DFT results

LDA run on CdNi2Br6 [#162] finished: cell volume = 208.5 Å³, number of atoms in the cell = 9
PBEsol run on Sc2RhPb [#225] finished: unit cell volume = 312.8 Å³, number of atoms in the cell = 16